We ran GGA-PBE on body-centered cubic gold and found that its cell volume (2 atoms) is 36.01 Å³ and its volume per atom is 18.01 Å³.

We ran r²SCAN on monoclinic Ra2AmF8 (#12) and found that its cell volume is 364.5 Å³ and its number of formula units Z is 2.

We ran r²SCAN+rVV10 on orthorhombic Zn2ZrS4 (#58) and found that its cell volume (Z = 6) is 863.9 Å³ and its volume per atom is 20.57 Å³.

When cubic ZrIrAs (#215) is calculated with r²SCAN+SOC, the cell volume is 240.6 Å³ and the number of formula units Z is 4.

When hexagonal hafnium metal (#191) is calculated with PET-MAD-S 1.6 (machine-learned potential), the cell volume (3 atoms) is 66.01 Å³.

When otavite (CdCO3) (R-3c) is calculated with RPBE, the cell volume (hexagonal axes) is 375.3 Å³ and the number of atoms in the cell is 30.

When monoclinic Cr2Ta2C3 (#12) is calculated with r²SCAN, the cell volume (14 atoms) is 151.4 Å³.

When tetragonal Ra2Sr2SiGe (#115) is calculated with r²SCAN, the cell volume (6 atoms) is 254.9 Å³ and the volume per atom is 42.48 Å³.